EAM (force field) gives Ag5Cu3 in P4/mmm a cell volume of 123.8 Å³ and a number of atoms in the cell of 8.
r²SCAN+SOC predicts that SrAuSi in P63/mmc, No. 194 has a cell volume (Z = 2) of 146.6 Å³.
HSE06 hybrid DFT gives Ba12HgPt5O18 in P-1 a cell volume (72 atoms) of 1283 Å³ and a volume per atom of 17.82 Å³.
PBE+U predicts that Na5NiO4 in Pmn21, No. 31 has a cell volume of 283.6 Å³, a number of atoms in the cell of 20 and a volume per atom of 14.18 Å³.
r2SCAN meta-GGA gives In2S (indium(I) sulfide) in P21/m, No. 11 a cell volume of 148.4 Å³, a number of formula units Z of 2 and a volume per atom of 24.73 Å³.
r2SCAN meta-GGA gives Cu2Ga4Te7 in C2 a cell volume (Z = 2) of 756.1 Å³.
DFT (PBEsol) predicts that Pb7Sn3 in C2/m, No. 12 has a cell volume (20 atoms) of 580.3 Å³.
EAM (force field) predicts that Ti2AuAgAl2 in P-6m2, No. 187 has a cell volume (Z = 1) of 107.6 Å³.
DFT (PBE) gives FeNi2 in Fmmm, No. 69 a cell volume (Z = 4) of 133.9 Å³.
vdW-DF3-opt1 gives SnGe3 in Imm2, No. 44 a cell volume (16 atoms) of 405.4 Å³.
WC predicts that LiLuNiSn in F-43m, No. 216 has a cell volume (16 atoms) of 260.4 Å³.
HSE06 hybrid DFT gives Mo8Cr in I4/mmm, No. 139 a cell volume (Z = 2) of 269.7 Å³ and a volume per atom of 14.98 Å³.